First-principles data

compound & symmetry & method & permittivity at 633 nm (ε1) & permittivity at 633 nm (ε2) \\
\hline
In9 Sr1 Zn3 & C2/m, No. 12 & r2SCAN & -35 & 26 \\